Computed values

TiPtSe3Te in P3m1, neutral Se vacancy (site 1 of 3), 24-atom cell, from the pure elements by MACE-MPA-0 (machine-learned potential) (remark: doubtful: it includes the strain energy of another functional's geometry) → ΔE_f 1.90 eV
Pb4Zr3TiO12 (PZT 75/25) in No. 1, (012) slab by r2SCAN → surface energy per unit area 0.87 J m⁻²
InGa4Al in No. 12 by r2SCAN → Im ε_inter at ħω = 3 eV 8.7, Im ε_inter at ħω = 5 eV 1.6
FeNi on N-terminated diamond(001) by r2SCAN with HSE06 band edges (remark: this method failed its lab check) → n-type barrier height 2.96 eV, p-type barrier height 2.34 eV
RbNiCoCl6 in P312 by r2SCAN+U+rVV10 → 4p orbital population per Rb atom (occupied states) 6.0, occupied Rb 4p band centre relative to the VBM -8.95 eV, 3d orbital population per Ni atom (occupied states) 8.3, occupied Ni 3d band centre relative to the VBM -2.86 eV, 3d orbital population per Co atom (occupied states) 7.3, occupied Co 3d band centre relative to the VBM -2.52 eV
Sc8ThN9 in No. 139 by PBEsol → incompressibility 200 GPa
V4Rh in C2/m by r2SCAN → 46 component of the elastic stiffness tensor in Voigt notation -11.7 GPa
Fr2TlYI6 in Fm-3m by HSE06 → calculated band gap 3.75 eV
YHf2Zr6Al3 in No. 99 by r2SCAN → mean atomic volume 21.4 Å³/atom
monoclinic hafnium oxide, S_{O}-Al_{Hf} pair by HSE06 (remark: a level of Al_Hf–S_O may be missing) → E(3+/−) - E_VBM 2.39 eV, E_CBM - E(3+/−) 3.30 eV
VPt6Ag in No. 123 by r2SCAN → density of states at the Fermi energy including spin-orbit interaction 1.04 per eV per atom
MgCdTeSe in No. 24, p-type conduction by r2SCAN + spin-orbit coupling → S (600 K, doping 1e+18 cm⁻³) 618 uV/K, S (600 K, doping 1e+19 cm⁻³) 422 uV/K, S (600 K, doping 1e+20 cm⁻³) 246 uV/K, S (600 K, doping 1e+21 cm⁻³) 118 uV/K
MgSeO3·2H2O(010) surface in No. 14, terminated by H (out of OH) over H, O (out of MgSeOH), O, O, MgSeH (out of MgSeOH), O, O (out of OH) and H, from the bulk band edges by HSE06 → surface electron affinity 1.60 eV
Na2MnI2Cl2 in No. 12 by r2SCAN+U+rVV10 → net spin moment 0.00 μB per atom
SnTi on amorphous HfSiO4 by r2SCAN (remark: a learned potential made the glass) → electrode work function (WF) after interface cleavage 4.235 eV, work of separation with slabs frozen at the interface geometry 0.636 J m⁻²
Ag5VS4Cl2 in No. 38 by r2SCAN → VB1–VB2 splitting 0.07 eV
MgAg2Sn in No. 123 by r2SCAN → average atomic basin volume of magnesium from Bader analysis 6.3 Å3, average atomic basin volume of silver from Bader analysis 24.0 Å3, average atomic basin volume of tin from Bader analysis 24.6 Å3
CdSe0.875Te0.125/Hg0.5625Zn0.4375S0.375Te0.625 on GaSb(110) by HSE06 + spin-orbit coupling → conduction-band edge of Hg0.5625Zn0.4375S0.375Te0.625 above that of CdSe0.875Te0.125 -0.213 eV, valence-band edge of CdSe0.875Te0.125 above that of Hg0.5625Zn0.4375S0.375Te0.625 -0.440 eV, calculated band gap E_g of CdSe0.875Te0.125 1.238 eV, calculated band gap E_g of Hg0.5625Zn0.4375S0.375Te0.625 0.584 eV
Eu7Cl2F12 in No. 174, Cl 2p core-level photoemission, reference: BiOCl, in space group 129 by r2SCAN → binding energy with respect to the top of the valence band 201.26 eV, initial-state contribution to the core-level shift 5.01 eV
Tl2MgRh3F12 in No. 166 by HSE06 → calculated E_g (one spin channel) 3.52 eV
RbCrIO6 in C2 by r2SCAN → 11 component of the elastic stiffness tensor in Voigt notation 183 GPa, 12 component of the elastic stiffness tensor in Voigt notation 78.6 GPa, 13 component of the elastic stiffness tensor in Voigt notation 20.0 GPa, 22 component of the elastic stiffness tensor in Voigt notation 166 GPa, 23 component of the elastic stiffness tensor in Voigt notation 19.0 GPa, 33 component of the elastic stiffness tensor in Voigt notation 53.8 GPa
monoclinic ytterbium oxyhydroxide by r2SCAN → dE_g/dP 5.4 meV/GPa, calculated hydrostatic deformation potential of the gap (dE_g/dlnV) -0.65 eV, calculated volume deformation potential of the minimum direct band gap -0.81 eV, slope of ln(magnetic moment) vs. ln(volume) 0.00, B 122 GPa
ZrI2 in Pmn21 by r2SCAN → incompressibility 17 GPa
Pd2Zn5 in No. 15 by r2SCAN → d_NN(Pd–Zn) 2.60 angstrom